Computed values

* CaC2 [I4/mmm], C vacancy: r2SCAN with HSE06 band edges E_ZPL (hole capture, initial charge 0) 1.67 eV, structural relaxation energy after a defect of charge 0 captures a hole 0.86 eV, avg. phonon energy (h⁺ capture at q = 0) 34 meV, Huang–Rhys factor S (lower bound, hole capture, q = 0) 25.2, classical NMP hole-capture barrier (initial charge state 0) 0.19 eV, E_em (radiative h⁺ capture, initial charge 0) 0.81 eV
* hexagonal Nb3NiS6 [P6322]: DFT (r2SCAN) resistivity–mean free path product along the worst axis 264 ×10⁻¹⁶ Ω m²
* orthorhombic Ba2Sb2Zn [Ibam], Zn-on-Sb antisite defect: r2SCAN+rVV10 with HSE06 band edges unpaired-electron count n_unp at a net charge of +2 1, unpaired-electron count n_unp at a net charge of 0 1, unpaired-electron count n_unp at a net charge of -1 0.00
* tetragonal AuCoTi4 [P4/mmm]: DFT (r2SCAN) (remark: metallic, and in good metals electrons carry most of the heat) B/G 2.10, speed of sound (longitudinal) 5.46 km/s, transverse elastic wave velocity v_t 2.95 km/s, mean sound velocity v_m 3.29 km/s, T_D 392 K, theoretical minimum κ_L 1.0 W/m·K
* tetragonal AgLa3Ru2 [P4/mmm]: DFT (r2SCAN) V_zz at the Ru nucleus 2.59 ×10²¹ V/m², Ru-site field-gradient asymmetry parameter 0.00, magnitude of C_Q(Ru) 28.9 MHz, Ru NQR frequency ν_NQR (highest line) 8.66 MHz, V_zz at the Ag nucleus 2.82 ×10²¹ V/m², Ag-site field-gradient asymmetry parameter 0.00
* zeta phase FeZn13: r2SCAN+SOC total spin magnetisation (μ₀M_spin) 0.08 T
* tetragonal CdNi8 [I4/mmm]: DFT (PBEsol) magnetic moment per atom 0.43 μB/atom
* tetragonal Ba2CoCuN [P4/mmm]: DFT (r2SCAN) G-modulus 28.2 GPa, elastic modulus (E) 72.4 GPa, lateral contraction ratio ν 0.28, calculated density 5.86 g cm⁻³, inverse volume compressibility 53.4 GPa, universal anisotropy index A^U 2.4
* alpha-As2BaZn2, Zn interstitial: r2SCAN with HSE06 band edges (remark: further charges may be stable) E_ZPL (hole capture, initial charge +1) 0.48 eV, structural relaxation energy after a defect of charge +1 captures a hole 0.28 eV, avg. phonon energy (h⁺ capture at q = +1) 18 meV, Huang–Rhys factor S (lower bound, hole capture, q = +1) 15.7, classical NMP hole-capture barrier (initial charge state +1) 0.03 eV
* hexagonal CScSnZr [P63mc]: MACE-MPA-0 (machine-learned potential) volume 18.0 A^3/atom
* triclinic Li3Na5O14Ti5 [P1]: DFT (r2SCAN) average Na Bader charge 0.87 e, average Li Bader charge 0.90 e, average Ti Bader charge 2.30 e, average O Bader charge -1.32 e
* tetragonal Mg2Pd3Sc [P4/mmm]: PET-OMAD-S (machine-learned potential) ΔE_f -0.78 eV per atom
* monoclinic Cu3NiO6 [C2/m]: r2SCAN+U largest site-resolved magnetic moment 1.03 Bohr magnetons, saturation magnetisation μ_0M_s 0.33 T, energy of the lowest non-ferromagnetic order relative to the ferromagnetic state -81 meV per magnetic atom
* amorphous Si4O5N2, H on N's site, mean over sites, Fermi level at the valence band's top, against H2 molecules and N2 molecules: hybrid DFT (HSE06) (remark: this method failed its lab check in oxides; a learned potential made the glass; HSE06 spreads holes too much in silica; a lower structure may be missing; the carrier often lies away from the defect) formation energy of the -1 charge state 7.72 eV
* monoclinic Ca2Cu2S5Zr [C2/m], T/K = 300: DFT (r2SCAN) median heat-carrier speed in the least thermally conductive direction 1.6 km/s, median phonon lifetime (heat-carrying modes, minimum-κ direction) 6.7 ps
* monoclinic Cu2Ga5NO2 [Cc]: DFT (r2SCAN) ΔE_f -0.82 eV per atom
* tetragonal ordered NbTiMo0.5W0.5Co [P4mm], 1/1 superlattice: DFT (r2SCAN) calculated density 9.397 g cm⁻³, mean distance to the closest neighbouring atom 2.675 Å, a-axis length 4.430 Å, length of lattice vector c 6.117 Å, average bond length from Mo to its 14 closest atoms 2.883 Å, average bond length from W to its 14 closest atoms 2.883 Å
* triclinic CuLu3O6 [P-1]: r2SCAN+U+rVV10 volume 12.1 A^3/atom
* rhombohedral Ca2Cl6GaNa [R3]: r2SCAN+rVV10 E(VB) − E(VB−1) 1.42 eV
* SrCuScSe2S [Cmcm], S vacancy, in the growth that favours it most: r2SCAN with HSE06 band edges (remark: further charges may be stable) formation energy at the VBM for charge state +2 1.10 eV, formation energy at the VBM for charge state +1 1.91 eV, formation energy at the VBM for charge state 0 2.36 eV
* rhombohedral thallium bismuth telluride (TlBiTe2) [R-3m], holes: r2SCAN+SOC (remark: The undoped crystal's own electrons and holes change the coefficient by 10 μV/K or more up to 10¹⁹ per cm³ at 300 K, up to 10¹⁹ at 600 K and up to 10²⁰ at 900 K, and the second set's often at heavier doping and lower temperature too. Those values, of which some even have their sign reversed, hang on the gap, and on giving electrons and holes the same relaxation time. r2SCAN usually makes a gap too narrow. HSE06 gives these bands a gap of 0.05 eV) Seebeck coefficient at 900 K and a carrier concentration of 1e+18 cm⁻³ -3 uV/K, Seebeck coefficient at 900 K and a carrier concentration of 1e+19 cm⁻³ 25 uV/K, Seebeck coefficient at 900 K and a carrier concentration of 1e+20 cm⁻³ 163 uV/K, Seebeck coefficient at 900 K and a carrier concentration of 1e+21 cm⁻³ 113 uV/K
* orthorhombic Ge2K2O6Zn [C2221]: DFT (r2SCAN) calculated band-gap energy 3.60 eV
* orthorhombic Co6Mn5Ti [Immm]: DFT (r2SCAN) mean Bader basin volume V_Bader of Ti 9.0 Å^3, mean Bader basin volume V_Bader of Mn 10.9 Å^3, mean Bader basin volume V_Bader of Co 13.0 Å^3
* TiAl/O-terminated diamond(111) contact: r2SCAN with HSE06 band edges (remark: this method failed its lab check) φ_Bn 3.34 eV, φ_Bp 1.96 eV